Simulation summary

| Crystal | Space group | Method | Result |
|---|---|---|---|
| V<sub>3</sub>MoAl<sub>2</sub>C<sub>2</sub> | P3m1, trigonal | GGA-PBEsol | volume 12.1 Å³ per atom |
| chalcopyrite CuAlSe<sub>2</sub> | - | r²SCAN | rms displacement along one axis (Al, 0 K) 5.2 pm; rms displacement along one axis (Al, 300 K) 9.6 pm; rms displacement along one axis (Cu, 0 K) 5.4 pm; rms displacement along one axis (Cu, 300 K) 13.2 pm; rms displacement along one axis (Se, 0 K) 4.2 pm; rms displacement along one axis (Se, 300 K) 9.5 pm |
| Co<sub>2</sub>MnSi(111) [Fm-3m] with an AuSn<sub>4</sub>(001) [Ccce] overlayer | - | r²SCAN+rVV10 | work of separation 3.67 J/m²; shortest distance across 2.49 Å; contact potential 0.348 eV |
| LaCu<sub>5</sub>Ga<sub>2</sub> | Immm, orthorhombic | r²SCAN | states at the Fermi level per eV per atom of its element (La 5d) 0.72; states at the Fermi level per eV per atom of its element (La 4f) 0.096; states at the Fermi level per eV per atom of its element (Cu 3d) 0.12; states at the Fermi level per eV per atom of its element (Ga 4s) 0.054; states at the Fermi level per eV per atom of its element (Ga 4p) 0.62 |
| Sr3Pt2Ge4 | C2/m | r²SCAN | unscreened plasma energy of free electrons 3.69 eV; least unscreened plasma energy over polarisations 1.10 eV; lowest plasmon 13.19 eV; sunlight absorbed by an opaque piece 52 %; daylight through a 10 nm film 35 %; width of hyperbolic range 0.67 eV |
| ScAlNb<sub>2</sub>Te<sub>6</sub> | Pnma, orthorhombic | r²SCAN+rVV10 | formation energy -0.68 eV per atom |
| ordered SrZr<sub>0.75</sub>Ti<sub>0.25</sub>O<sub>3</sub> | P-1, triclinic | r²SCAN | mean on site force constant (Sr) 103 N/m; mean on site force constant (Zr) 365 N/m; mean on site force constant (Ti) 286 N/m; mean on site force constant (O) 168 N/m |
| Y<sub>2</sub>SSe<sub>2</sub> | Immm, orthorhombic | TASK | electron effective mass 0.50 electron masses |